HSE gives monoclinic B2Ba2CaS6 (C2/m, No. 12) a computed band gap of 3.14 eV.